Compound; Space group; Functional; Remark; Result
PdHf3O8; P1; DFT (r2SCAN); -; "modulus of rigidity (G) 97 GPa; tensile modulus 254 GPa"
glassy Sb20Si19Se39.6S21.4; -; hybrid DFT (HSE06); a learned potential made the glass; computed E_gap (excl. tail states) 2.477 eV
Cu3MnCr8Se16; R3m; DFT (r2SCAN); -; cell volume per atom 20.3 Å3/atom
Ti4N3; R-3m; DFT (r2SCAN); -; "axial strain εa (%) at a volume strain of 1% 0.33; percent change in lattice parameter c per 1% change in volume 0.34"